Ba2PdCu2 (C2/m)
functional: DFT (r2SCAN)
barium 5p occupation number per atom: 6.0
occupied Ba 5p band centre relative to EF: -13.99 eV
palladium 4d occupation number per atom: 9.7
occupied Pd 4d band centre relative to EF: -2.80 eV
copper 3d occupation number per atom: 9.9
occupied Cu 3d band centre relative to EF: -2.74 eV

Tl2SnTeSe5 (Cmc21)
functional: r²SCAN+rVV10
thallium 6s occupation number per atom: 1.9
centre of gravity of the occupied Tl 6s states with respect to the top of the valence band: -4.57 eV
thallium 6p occupation number per atom: 1.1
tin 5s occupation number per atom: 1.3
centre of gravity of the occupied Sn 5s states with respect to the top of the valence band: -8.52 eV
tin 5p occupation number per atom: 2.1